Within r2SCAN meta-GGA, a self-trapped electron in Sr6ZrO8 (Fm-3m) (remark: no self-trapped carrier was found) is found to have a polaron self-trapping energy of 0.00 eV.

Zirconium-site aluminum in cesium hexafluorozirconate (P3̄m1) (Δμ at the growth limit of lowest defect ΔHf) was studied in r²SCAN with HSE06 band edges (remark: further charges may be stable), where its defect formation energy of the 0 charge state for EF at the valence band edge equals -0.02 eV and its defect formation energy of the -1 charge state for EF at the valence band edge equals 3.88 eV.

Diffusion of the Sc_Zn-v_Zn complex in zinc sulfide (F4̄3m) (zinc-blende, q = -1) was studied in r2SCAN meta-GGA, where its migration barrier for 3D diffusion equals 1.41 eV and its highest transition-state energy among solute hops equals 0.46 eV.

SrGd₂O₄ (Pnma) was studied in r2SCAN meta-GGA, where its ratio of bulk modulus to shear modulus equals 1.76, its vl equals 5.07 km s⁻¹, its transverse elastic wave velocity vt equals 2.88 km s⁻¹, its Debye-averaged speed of sound equals 3.20 km s⁻¹, its Debye temperature equals 385 K and its glass limit of κ_lat equals 0.98 W/mK.